Computed values

Formula	Symmetry	Theory	Result
orthorhombic NbCu6Al5	Cmmm, orthorhombic	HSE06 hybrid DFT	unit-cell volume 328.7 Å³; number of atoms in the cell 24; volume per atom 13.69 Å³
trigonal ZrSCl	P3m1, trigonal	r2SCAN+rVV10	cell volume V 66.57 Å³; number of atoms in the cell 3
hexagonal YAu2Zn3	P6/mmm, hexagonal	HISS	cell volume (Z = 1) 108.3 Å³
L12 TaCo3	Pm-3m	SevenNet-0 (machine-learned potential)	conventional cell volume (4 atoms) 48.27 Å³
tetragonal In3GaBi4	P-4m2, tetragonal	HSE06 hybrid DFT	conventional cell volume 294.2 Å³; number of formula units Z 1
hexagonal YAu4Sn	P6/mmm, hexagonal	HSE06 hybrid DFT	volume of the conventional unit cell 124.3 Å³; number of formula units Z 1
rhombohedral Mg	R-3m, rhombohedral	DFT (PBEsol)	volume of the conventional unit cell (hexagonal axes, 9 atoms) 202.8 Å³
CaCl2-type CaBr2	Pnnm	revPBE	unit-cell volume (Z = 2) 217.6 Å³